Computed values

crystal & space group & theory & result \\
\hline
alpha-Al2O3 & R-3c & DFT (PBE) & cell volume V (hexagonal axes) 263.8 Å³; number of formula units Z 6 \\
SrCa$_2$PbTeSe$_3$ & Pm, #6 & r2SCAN meta-GGA & cell volume V 238.5 Å³; number of atoms in the cell 8 \\
MgBeZn2Se4 & P3m1 & PBEsol+U & cell volume V 173.6 Å³; number of formula units Z 1; volume per atom 21.70 Å³ \\
EuRuB$_4$ & Pbam, #55 & r2SCAN meta-GGA & cell volume V (24 atoms) 250.8 Å³ \\
YPd$_2$Cu$_3$ & P6/mmm, #191 & DFT (PBE) & cell volume V 97.38 Å³; number of atoms in the cell 6; volume per atom 16.23 Å³ \\
ZrTi$_2$Fe$_3$ & P4/mmm, #123 & EAM (force field) & cell volume V 87.32 Å³; number of formula units Z 1 \\
Pb$_2$CSn & Ama2, #40 & MACE-MPA-0 (machine-learned potential) & cell volume V 437.9 Å³; number of atoms in the cell 16 \\
hexagonal niobium diboride & - & SevenNet-l3i5 (machine-learned potential) & cell volume V 28.15 Å³; number of formula units Z 1 \\
titania (TiO$_2$) & P4$_2$/nmc, #137 & optB88-vdW & cell volume V (Z = 2) 60.20 Å³ \\
Cs$_2$ZnS$_2$ & Ibam, #72 & DFT (PBE) & cell volume V (Z = 4) 662.7 Å³; volume per atom 33.13 Å³ \\
Eu(OH)2·H2O & P21/m & r2SCAN meta-GGA & cell volume V (16 atoms) 149.3 Å³; volume per atom 9.330 Å³ \\
In$_2$AlP$_3$ & Imm2, #44 & r2SCAN meta-GGA & cell volume V 286.1 Å³; number of atoms in the cell 12 \\
rock-salt yttrium antimonide & - & r2SCAN meta-GGA & cell volume V 239.4 Å³; number of formula units Z 4 \\
InAl$_4$BP$_6$ & P3m1, #156 & SevenNet-0 (machine-learned potential) & cell volume V 240.4 Å³; number of formula units Z 1 \\
ScBP$_2$ & C2/m, #12 & DFT (PBE) & cell volume V 236.1 Å³; number of formula units Z 4 \\
TaNb$_3$Ir$_2$Al$_6$ & P3m1, #156 & PET-OMat-S (machine-learned potential) & cell volume V 188.4 Å³; number of formula units Z 1 \\
NaAuCl$_2$ & P3m1, #156 & PBE+SOC & cell volume V (4 atoms) 112.4 Å³; volume per atom 28.11 Å³ \\
AuPd2Sn2 & Pmma & DFT (PBEsol) & cell volume V 186.5 Å³; number of atoms in the cell 10 \\
HfV$_2$WO$_{10}$ & P4, #75 & PET-MAD-S 1.6 (machine-learned potential) & cell volume V 184.9 Å³; number of formula units Z 1; volume per atom 13.20 Å³ \\
CdI2-type hafnium disulphide & - & PET-OMAD-S+D3(BJ) (machine-learned potential) & cell volume V 60.77 Å³; number of atoms in the cell 3; volume per atom 20.26 Å³ \\
ordered Ta$_{0.375}$Nb$_{0.625}$ & Im$\bar{3}$m, #229 & HSE06 hybrid DFT & cell volume V 287.7 Å³; number of atoms in the cell 16 \\
RbMgSbCl$_6$ & P312, #149 & r2SCAN+rVV10 & cell volume V 276.1 Å³; number of atoms in the cell 9 \\
Nb5Se2 & I4/mmm & r2SCAN+D3(BJ) & cell volume V 260.2 Å³; number of formula units Z 2 \\
Cs$_2$RbI$_3$ & P4/mmm, #123 & HSEsol & cell volume V (6 atoms) 267.9 Å³ \\
ScTiGe$_4$ & Amm2, #38 & r2SCAN+rVV10 & cell volume V (Z = 2) 204.1 Å³ \\
LaAg$_2$Cd & Fm$\bar{3}$m, #225 & r2SCAN meta-GGA & cell volume V (16 atoms) 373.8 Å³; volume per atom 23.36 Å³ \\
ordered Sn$_{0.5}$Si$_{0.5}$O$_2$ & Cmmm, #65 & rigid-ion Morse (force field) & cell volume V 121.0 Å³; number of atoms in the cell 12 \\
ScTiIr & P$\bar{6}$2m, #189 & OFR2 & cell volume V (9 atoms) 160.5 Å³ \\
TaC$_2$ & P6/mmm, #191 & DFT (PBEsol) & cell volume V 26.69 Å³; number of formula units Z 1 \\
Cu4NiSe4 & I-42m & r2SCAN meta-GGA & cell volume V (18 atoms) 336.8 Å³ \\
YNiSi$_2$ & Cmcm, #63 & r2SCAN meta-GGA & cell volume V (16 atoms) 258.2 Å³ \\
Sr$_2$SbNbO$_6$ & I4/m, #87 & DFT (PBEsol) & cell volume V (20 atoms) 282.1 Å³ \\